First-principles data

AlBNP (No. 156) by PBEsol on HSE06 bands+SOC => isotropically averaged electron mobility μe at 300 K 349.3 cm²/Vs, mobility of electrons within the basal plane at T = 300 K 285.3 cm²/Vs, c-axis electron mobility at 300 K 477.4 cm²/Vs, μe along the stress axis at 300 K 285.3 cm²/Vs, average electron mobility perpendicular to the stress at 300 K 381.4 cm²/Vs, orientation-averaged mobility of holes at 300 K 185.0 cm²/Vs